First-principles data

WCo<sub>5</sub>Pt<sub>6</sub> [Cmmm] / r2SCAN+SOC / spin part of the magnetisation 0.21 T
Y<sub>3</sub>MgNi<sub>14</sub> [R3m] / r2SCAN+SOC / spin part of the magnetisation 0.21 T
Mn<sub>3</sub>Co<sub>4</sub>Sb [I4/mmm] / r2SCAN+SOC / spin part of the magnetisation 1.65 T
AgMnTe<sub>4</sub> [C2/m] / r2SCAN+SOC / spin part of the magnetisation 0.26 T
TiCo<sub>2</sub>Pt [P4/mmm] / r2SCAN+SOC / spin part of the magnetisation 0.42 T
MgV3O6 [P1] / r2SCAN+SOC / spin part of the magnetisation 0.52 T
Fe8Cu [I4/mmm] / r2SCAN+SOC / spin part of the magnetisation 2.37 T
La<sub>2</sub>CoN<sub>3</sub> [Immm] / r2SCAN+SOC / spin part of the magnetisation 0.28 T
ThCo2Ge2 [I4/mmm] / r2SCAN+SOC / spin part of the magnetisation 0.24 T
CrZnAl<sub>2</sub> [P4/mmm] / r2SCAN+SOC / spin part of the magnetisation 0.59 T
Co<sub>5</sub>Pt<sub>6</sub>Cu [Cmmm] / r2SCAN+SOC / spin part of the magnetisation 0.92 T
KGeVTe<sub>3</sub> [P2<sub>1</sub>/m] / r2SCAN+SOC / spin part of the magnetisation 0.13 T
Zr12Co5Bi [Immm] / r2SCAN+SOC / spin part of the magnetisation 0.13 T
Co<sub>2</sub>AlGe [P4/mmm] / r2SCAN+SOC / spin part of the magnetisation 0.34 T
MnNi<sub>7</sub>Bi<sub>2</sub>As<sub>2</sub> [I4/mmm] / r2SCAN+SOC / spin part of the magnetisation 0.26 T
Pd<sub>7</sub>Cu<sub>2</sub> [C2/m] / r2SCAN+SOC / spin part of the magnetisation 0.09 T
Ni<sub>4</sub>Pd<sub>2</sub>Pt [Cmmm] / r2SCAN+SOC / spin part of the magnetisation 0.50 T
YFe3Al9 [C2/m] / r2SCAN+SOC / spin part of the magnetisation 0.29 T
Ni<sub>5</sub>Pt<sub>2</sub>Ga<sub>2</sub> [C2/m] / r2SCAN+SOC / spin part of the magnetisation 0.22 T
CrRh<sub>4</sub>Ir [Cmmm] / r2SCAN+SOC / spin part of the magnetisation 0.13 T
Li<sub>4</sub>CrO<sub>4</sub> [Cmcm] / r2SCAN+SOC / spin part of the magnetisation 0.27 T
Na<sub>3</sub>Cr<sub>2</sub>TiTe<sub>6</sub> [C2/m] / r2SCAN+SOC / spin part of the magnetisation 0.26 T
ScNi2Rh [P4/mmm] / r2SCAN+SOC / spin part of the magnetisation 0.25 T
VNi<sub>6</sub>Zn [P4/mmm] / r2SCAN+SOC / spin part of the magnetisation 0.07 T